Computed values

| Crystal | Functional | Remark | Result |
|---|---|---|---|
| TiAlN2(001) (P4/mmm) [rock salt (100)]/SrAs(10-10) (P-62m) | r2SCAN+rVV10 | this method failed a lab check: work of separation | work of separation 1.13 J/m² |
| LaSn3(100) (Pm-3m)/TaN(10-11) (P-62m) | r2SCAN+rVV10 | - | work of separation 2.13 J/m²; shortest distance across 2.36 Å; contact potential -0.66 eV |
| Fm-3m Rh2P(111) on C2/m As2Te3(100) | r2SCAN+rVV10 | this method failed a lab check: work of separation | work of separation 0.883 J/m² |
| Ag(111) (Fm-3m)/MoS2(0001) (P63/mmc) | r2SCAN+rVV10 | this method failed a lab check: work of separation | work of separation 0.726 J/m² |
| InGaP2(100) (P-4m2) [zincblende (110)]/CrN(100) (Fm-3m) | r2SCAN+rVV10 | - | work of separation 0.93 J/m²; shortest distance across 2.34 Å; interface dipole 0.70 eV |
| PdCoO2(01-15) (R-3m)/BaTe(100) (Fm-3m) | r2SCAN+rVV10 | this method failed a lab check: work of separation | work of separation 1.34 J/m² |
| Ga2AsP(112) (P-4m2) [zincblende (110)]/KErTe2(10-14) (R-3m) | r2SCAN+rVV10 | - | work of separation 0.338 J/m²; shortest distance across 2.53 Å; interface dipole 0.777 eV |
| BaBr2(100) (Pnma)/Rb2PtS2(001) (Immm) | r2SCAN+rVV10 | - | work of separation 0.193 J/m²; shortest distance across 3.40 Å; interface dipole 0.665 eV |